compound	theory	remark	result
PbZrO₃/LaAl₀.₅Y₀.₅O₃ interface on a (001) LaAl₀.₅Y₀.₅O₃ substrate	a dielectric-dependent hybrid with spin–orbit coupling	this method failed a lab check: barrier for electrons	conduction band offset of the second layer with respect to the first layer 2.509 eV
InAs0.75P0.25/GaP0.5Sb0.5 on InP(001)	HSE06 with spin–orbit coupling	-	conduction band offset of the second layer with respect to the first layer 0.753 eV; valence band offset of the first layer with respect to the second layer -0.256 eV; calculated band gap of the first layer 0.570 eV; calculated band gap of the second layer 1.07 eV
In₀.₉₃₇₅Ga₀.₀₆₂₅As₀.₁₂₅P₀.₈₇₅/InP interface on a (001) InP substrate	HSE06 with spin–orbit coupling	-	conduction band offset of the second layer with respect to the first layer 0.054 eV; valence band offset of the first layer with respect to the second layer 0.084 eV; calculated band gap of the first layer 1.246 eV; calculated band gap of the second layer 1.384 eV
YSc₀.₅In₀.₅O₃/SrTiO₃ interface on a (001) SrTiO₃ substrate	a dielectric-dependent hybrid with spin–orbit coupling	this method failed a lab check: barrier for electrons	conduction band offset of the second layer with respect to the first layer -2.714 eV
GaSb/In₀.₈₁₂₅Al₀.₁₈₇₅As₀.₃₁₂₅Sb₀.₆₈₇₅ interface on a (001) GaSb substrate	HSE06 with spin–orbit coupling	-	conduction band offset of the second layer with respect to the first layer -0.269 eV; valence band offset of the first layer with respect to the second layer 0.0301 eV; calculated band gap of the first layer 0.589 eV; calculated band gap of the second layer 0.351 eV
SiSn (Sn fraction 0.09375)/SiGe (Ge fraction 0.625) interface on a (001) Si substrate	HSE06 with spin–orbit coupling	-	conduction band offset of the second layer with respect to the first layer 0.261 eV; calculated band gap of the first layer 0.693 eV; calculated band gap of the second layer 0.693 eV
In₀.₀₆₂₅Al₀.₇₅Ga₀.₁₈₇₅As₀.₅₆₂₅P₀.₄₃₇₅/InGaP (In fraction 0.25) interface on a (001) GaAs substrate	HSE06 with spin–orbit coupling	-	conduction band offset of the second layer with respect to the first layer 0.176 eV; valence band offset of the first layer with respect to the second layer -0.190 eV; calculated band gap of the first layer 1.932 eV; calculated band gap of the second layer 1.919 eV
InAlP (In fraction 0.25)/InAlP (In fraction 0.375) interface on a (001) GaP₀.₇₅Sb₀.₂₅ substrate	HSE06 with spin–orbit coupling	-	conduction band offset of the second layer with respect to the first layer 0.106 eV; valence band offset of the first layer with respect to the second layer -0.049 eV; calculated band gap of the first layer 2.137 eV; calculated band gap of the second layer 2.194 eV
LaGa0.75Sc0.25O3/PbHf0.5Ti0.5O3 on LaGa0.75Sc0.25O3(001)	a dielectric-dependent hybrid with spin–orbit coupling	this method failed a lab check: barrier for electrons	conduction band offset of the second layer with respect to the first layer -2.277 eV
GaSb/InGaAs (In fraction 0.875) interface on a (110) In₀.₆₂₅Al₀.₃₇₅As substrate	HSE06 with spin–orbit coupling	-	conduction band offset of the second layer with respect to the first layer -0.802 eV; valence band offset of the first layer with respect to the second layer 0.716 eV; calculated band gap of the first layer 0.485 eV; calculated band gap of the second layer 0.399 eV
AlGaN (Al fraction 0.125)/GaN interface on a (101̄0) GaN substrate	HSE06 with spin–orbit coupling	-	conduction band offset of the second layer with respect to the first layer -0.124 eV; calculated band gap of the first layer 3.418 eV; calculated band gap of the second layer 3.222 eV
AlAs/InGaP (In fraction 0.5) interface on a (001) GaAs substrate	HSE06 with spin–orbit coupling	-	conduction band offset of the second layer with respect to the first layer 0.053 eV; valence band offset of the first layer with respect to the second layer -0.084 eV; calculated band gap of the first layer 1.971 eV; calculated band gap of the second layer 1.940 eV